PtGeSe in Pca2<sub>1</sub>, no. 29
functional: DFT (r2SCAN)
rms displacement of Se along the a axis at 298 K: 0.063 Å
r.m.s. amplitude of vibration of selenium parallel to the b axis at 298 K: 0.064 Å
root-mean-square displacement of selenium along the c axis at 298 K: 0.064 Å

RbMnTiCl6 in C2/c
functional: r²SCAN+U+rVV10
electron DOS mass m<sub>de</sub>: 10 m_e
N<sub>c</sub> at room temperature: 8.5e+20 per cm³
energy offset of the next same-spin conduction band: 0.00 eV
E<sub>CBM</sub>(opposite spin) − E<sub>CBM</sub>: 0.66 eV
effective mass of holes: 7.8 m_e
DOS effective mass m*<sub>DOS</sub> (holes): 7.6 m_e